ScRhBi (F4̄3m)
functional: r2SCAN meta-GGA
shear modulus μ: 37.6 GPa
modulus of elasticity in tension: 101 GPa
Poisson's ratio ν: 0.35
calculated density: 9.00 g/cm3
K: 109 GPa
universal anisotropic index: 0.17

ordered Cd₀.₅Zn₀.₅S (P4̄m2)
functional: G0W0 with spin-orbit coupling
computed band gap: 2.84 eV

Ni(111)/rutile-type SnO₂(110)
functional: r²SCAN+rVV10
remark: this method failed a lab check: a work of adhesion's change between two substrates
interfacial work of separation: 1.86 J m⁻²
work of adhesion (capped at twice the metal surface energy): 1.86 J m⁻²
θc: 104 deg

Bi2MnF11 (C2/c)
functional: HSE06 hybrid DFT
computed band gap: 0.00 eV

LaAcBiN (P4/nmm)
functional: r²SCAN+rVV10
shortest Ac–N distance: 2.40 Å
shortest La–N distance: 2.56 Å
shortest Ac–Bi distance: 3.46 Å

NiCuZn (C2/c)
functional: r2SCAN meta-GGA
average Bader volume of Ni: 11.9 Å^3
average Bader volume of Cu: 11.6 Å^3
average Bader volume of Zn: 11.3 Å^3

Ni₃Pd₂AuSe₈ (R3m)
functional: r²SCAN with spin–orbit coupling
Ni orbital moment for magnetization along the c axis: 0.029 μB
μ_orb of Ni (spins ∥ a): 0.029 μB
μ_orb of Au (spins ∥ a): 0.009 μB

Cd₂GeBr₆ (P3̄1m)
functional: r²SCAN+rVV10
me* (∥ ab): 0.42 m0
electron effective mass along [001]: 0.43 m0

SrCoPH (P4/nmm)
functional: r2SCAN meta-GGA
magnitude of the H quadrupole coupling constant: 0.0028 MHz
frequency of the uppermost H NQR line: 0.0021 MHz

Li₂Tl₂SSe₃ (C2)
functional: HSE06 hybrid DFT
calculated density: 5.459 g/cm3
average distance from each atom to its closest neighbor: 2.510 Å
length of lattice vector a: 13.24 Å
b lattice parameter: 5.988 Å
cell parameter along the c axis: 5.916 Å
β (conventional cell): 116.2 deg

hexagonal ZrO (P-62m), +1.5% biaxial strain in the (0001) plane
functional: LDA (VWN)
near-Fermi-level density of states (DOS, window half-width ≈ 0.2 eV): 0.077 states/eV per atom

I4/mcm AgAuF4(110) on Fm-3m CeO2(110)
functional: r²SCAN+rVV10 with HSE06 band edges
Ev(AgAuF₄) - Ev(CeO₂): -0.264 eV
Ec(AgAuF₄) - Ec(CeO₂): -1.44 eV